At the DFT-HSE06 level, orthorhombic Sc3Hf2TaIr6 in #65 shows a volume of the unit cell of 403.0 Å³ and a number of atoms in the cell of 24.
According to DFT-r2SCAN, SrCo4P3 in P4/mmm has a volume of the unit cell (Z = 1) of 113.9 Å³.
According to DFT-PBEsol, tetragonal HfAg4 in #139 (remark: doubtful: it relaxed to a cell whose proportions differ from the given one's by over 8%) has a volume of the unit cell of 175.3 Å³ and a number of formula units Z of 2.
At the B3LYP level, monoclinic Lu7Bi8MnO32 in #5 shows a volume of the unit cell of 1307 Å³, a number of formula units Z of 2 and a volume per atom of 13.61 Å³.
At the DFT-r2SCAN level, tetragonal LiZnH2 in #123 shows a volume of the unit cell (4 atoms) of 36.19 Å³ and a volume per atom of 9.046 Å³.
According to DFT-PBEsol, tetragonal CaCuSb2 in #129 has a volume of the unit cell (Z = 2) of 183.1 Å³.
According to DFT-PBEsol, Sc2NiPtCu2Sn2 in P-4m2 has a volume of the unit cell (Z = 1) of 127.7 Å³.
According to SevenNet-l3i5 (machine-learned potential), orthorhombic Si2GeO6 in #21 has a volume of the unit cell of 267.8 Å³ and a number of formula units Z of 2.
According to r2SCAN+D4, monoclinic SbSF in #9 has a volume of the unit cell of 505.0 Å³ and a number of atoms in the cell of 24.
According to PET-OMat-S (machine-learned potential), orthorhombic Ag5Sn in #65 has a volume of the unit cell (12 atoms) of 225.9 Å³.
At the r2SCAN+rVV10 level, trigonal Pt2Ga2Te5 in #164 shows a volume of the unit cell of 955.4 Å³, a number of atoms in the cell of 36 and a volume per atom of 26.54 Å³.
According to PET-OMAD-S (machine-learned potential), tetragonal ordered W0.5Mo0.5O3 in #99 has a volume of the unit cell of 111.5 Å³ and a number of atoms in the cell of 8.